First-principles data

- Sr2MnTe2F2(201) surface [P-4m2], Mn termination above Te, Sr, a half-occupied layer of F and Te, from the bulk band edges: r2SCAN CBM depth below vacuum 2.2 eV
- Fe4Ta2O9 [Cc]: r²SCAN+U energy above hull (E_hull) 3 meV atom⁻¹, theoretical density 7.15 g/cm^3, formation energy with SOC -2.293 eV atom⁻¹